r²SCAN run on WO3 (tungsten trioxide) in P-421m finished: no = 2.336, index of refraction for c-polarized light = 2.141 [measured: WO3 (P21/c): refractive index = 2.5 (single crystal, 298 K, mean of principal indices, modified Chaulnes method)]
r²SCAN run on RbLaSi(CN2)4 in I-4 finished: no = 1.818, index of refraction for c-polarized light = 1.617
r²SCAN run on AgBS2 in I-42d finished: no = 2.693, index of refraction for c-polarized light = 2.571
r²SCAN run on HgBeS2 in Pna21 finished: refractive index for light polarized along the a axis = 2.480, refractive index nb (E ∥ b) = 2.606, index of refraction for c-polarized light = 2.592
r²SCAN run on Bi3InS6 in R3m finished: no = 3.456, index of refraction for c-polarized light = 2.735
r²SCAN run on Na5Ho4Si4O16F in I-4 finished: no = 1.716, index of refraction for c-polarized light = 1.730
r²SCAN run on BaGaH5 in P21 finished: index of refraction (polarization at polar angle 1° from z, azimuth 180° from x) = 1.917, refractive index nb (E ∥ b) = 1.928, index of refraction (polarization at polar angle 89° from z, azimuth 0° from x) = 1.930
r²SCAN and r²SCAN+rVV10 run on C6H6CaCl2N2O in Pc finished: index of refraction (polarization at polar angle 65° from z, azimuth 0° from x) = 1.502, refractive index nb (E ∥ b) = 1.663, index of refraction (polarization at polar angle 25° from z, azimuth 180° from x) = 1.709
r²SCAN and r²SCAN+rVV10 run on MgGaAlTe4 in I-4 finished: no = 2.642, index of refraction for c-polarized light = 2.699
r²SCAN run on NaSb3F10 in P63 finished: no = 1.621, index of refraction for c-polarized light = 1.524
r²SCAN run on γ-Zr(H2PO4)(PO4)·2H2O finished: index of refraction (polarization at polar angle 1° from z, azimuth 0° from x) = 1.556, refractive index nb (E ∥ b) = 1.572, index of refraction (polarization at polar angle 89° from z, azimuth 180° from x) = 1.617
r²SCAN run on Tl2MoO4 (thallium molybdate) in C2 finished: refractive index nb (E ∥ b) = 2.040, index of refraction (polarization at polar angle 16° from z, azimuth 180° from x) = 2.045, index of refraction (polarization at polar angle 74° from z, azimuth 0° from x) = 2.103
r²SCAN run on K2Al2Si3O10 in Fdd2 finished: refractive index for light polarized along the a axis = 1.507, refractive index nb (E ∥ b) = 1.512, index of refraction for c-polarized light = 1.522
r²SCAN and r²SCAN+rVV10 run on Ga2Te3 in Cc finished: refractive index nb (E ∥ b) = 3.100, index of refraction (polarization at polar angle 75° from z, azimuth 0° from x) = 3.109, index of refraction (polarization at polar angle 15° from z, azimuth 180° from x) = 3.246
r²SCAN and r²SCAN+rVV10 run on SrCaMgAsP in Cmc21 finished: refractive index for light polarized along the a axis = 2.712, refractive index nb (E ∥ b) = 2.686, index of refraction for c-polarized light = 2.728
r²SCAN run on Na3MoO3F3 in R3 finished: no = 1.593, index of refraction for c-polarized light = 1.502
r²SCAN run on Zr3O3N2 in Cmc21 finished: refractive index for light polarized along the a axis = 2.263, refractive index nb (E ∥ b) = 2.395, index of refraction for c-polarized light = 2.339
r²SCAN run on ordered Hg0.2Cd0.8S in R3m finished: no = 2.504, index of refraction for c-polarized light = 2.455
r²SCAN and r²SCAN+rVV10 run on GeSbF5 in P1 finished: index of refraction (polarization at polar angle 22° from z, azimuth 177° from x) = 1.616, index of refraction (polarization at polar angle 72° from z, azimuth −40° from x) = 1.702, index of refraction (polarization at polar angle 77° from z, azimuth 54° from x) = 1.710
r²SCAN run on WMo2Se4S2 in P3m1 finished: no = 3.828, index of refraction for c-polarized light = 2.331
r²SCAN run on ordered AgIn0.5Al0.5Te2 in I-4 finished: no = 2.924, index of refraction for c-polarized light = 2.925
r²SCAN and r²SCAN+rVV10 run on Al5Sb3Se3 in Pmm2 finished: refractive index for light polarized along the a axis = 2.754, refractive index nb (E ∥ b) = 2.672, index of refraction for c-polarized light = 2.731
r²SCAN run on CaTi2F10 in C2 finished: index of refraction (polarization at polar angle 32° from z, azimuth 180° from x) = 1.471, refractive index nb (E ∥ b) = 1.479, index of refraction (polarization at polar angle 58° from z, azimuth 0° from x) = 1.481
r²SCAN run on SrGeTeO6 in P312 finished: no = 1.846, index of refraction for c-polarized light = 1.690